At the r²SCAN level, Li3PmBi2S6 (C2/m) shows a shortest Li–S distance of 2.64 Å, a shortest Bi–S distance of 2.80 Å and a shortest Pm–S distance of 2.82 Å.
At the r2SCAN+U shifted to the HSE06 gap level, double perovskite Ca2CrMoO6 shows a calculated absorption onset relative to the band gap of 0.34 eV, a direct absorption edge (α = 10 μm⁻¹) of 1.97 eV, a direct optical absorption coefficient α at λ = 589 nm of 9.3 per μm and an ideal PCE at 0.5 μm absorber thickness (direct transitions only) of 21.1 %.
According to r²SCAN, CaLaNS (R3m) has a Pugh's ductility index (B/G) of 2.10, a longitudinal sound velocity of 5.53 km s⁻¹, a shear sound velocity of 2.99 km s⁻¹, a mean sound velocity vm of 3.33 km s⁻¹, a Debye temperature θD of 361 K and a minimum lattice thermal conductivity κ_min of 0.85 W/(m·K).
At the r²SCAN level, Zn3Se2S (Cc) (300 K) shows a phonon frequency below which 50% of the heat is carried for a grain size of 100 nm of 59 cm-1 and a phonon frequency below which 90% of the heat is carried for a grain size of 100 nm of 127 cm-1.
At the HISS level, Hf3C (Immm) shows a calculated VBM–CBM gap of 0.00 eV.
At the r²SCAN level, BaPd2PtIn4 (R-3m) shows an electric field gradient (EFG) Vzz at barium nuclei of 0.63 ×10²¹ V/m², an electric field gradient asymmetry η at the barium nucleus of 0.00, a Ba NQCC (absolute value) of 3.60 MHz, a highest nuclear quadrupole resonance frequency of barium of 1.80 MHz, an electric field gradient (EFG) Vzz at palladium nuclei of -0.89 ×10²¹ V/m² and an electric field gradient asymmetry η at the palladium nucleus of 0.00.
At the r2SCAN+U shifted to the HSE06 gap level, RaCoP2O7 (P-1) shows a static index of refraction (electronic only) of 1.68, an ε∞ of 2.83, a n at 589 nm of 1.70, a long-wavelength birefringence of 0.024, a double refraction for 589 nm light of 0.026 and an Abbe value of 68.
According to r²SCAN, GeSi4O2S4 (I-4m2) has a formation energy per atom of -1.09 eV atom⁻¹.